Task: estimate the DFT-r2SCAN result for interstitial C in HfTa2N [P4/nmm].
Answer: relaxation volume of one C interstitial 4.3 Å3 and total magnetic moment of the cell with one extra C atom relative to the pristine cell 0.00 μB